Simulation summary

Task: estimate the r²SCAN result for AlNi5Sc6 in Cmmm.
Answer: Im ε_inter at ħω = 0.5 eV 53, Im ε_inter at ħω = 0.75 eV 32, Im ε_inter at ħω = 1 eV 16, Im ε_inter at ħω = 1.25 eV 11, Im ε_inter at ħω = 1.5 eV 7.4 and Im ε_inter at ħω = 2 eV 8.6

Q: What does r²SCAN+rVV10 give for CaLa2P2 in P4/mbm?
A: The unscreened free-carrier plasma energy ħω_p is 1.79 eV, the lowest plasmon frequency is 14.01 eV, the solar-weighted absorptance of an optically thick sample is 62 %, the light transmittance τv of a 10 nm layer is 45 %, the hyperbolic bandwidth is 0.00 eV and the interband ε2 averaged over 800–2500 nm is 13.

Task: estimate the r²SCAN+rVV10 result for V5GeB2 in I4/mcm.
Answer: total magnetic moment per atom 0.00 Bohr magnetons per atom

Task: estimate the r²SCAN result for Ti2Fe7Al2Si in Immm.
Answer: compression modulus 186 GPa

Q: What does HSE give for O2RbY in P63/mmc (at 10 GPa)?
A: The calculated min. direct gap is 5.550 eV.

Task: estimate the r²SCAN+rVV10 result for BiTe3Y in P21/m (temp. 600 K).
Answer: 50% thermal conductivity accumulation frequency 20 cm^-1 and 90% thermal conductivity accumulation frequency 70 cm^-1

Task: estimate the r²SCAN shifted to the HSE06 gap result for indium nitrate in Cc.
Answer: n (λ = 589 nm, E at 15° to a) 1.57, refractive index n for 589 nm light polarised at 47° to the c axis 1.62 and nb(589 nm) 1.62

Task: estimate the r²SCAN result for ZrCuZn in P-6m2.
Answer: formation energy per atom -0.23 eV per atom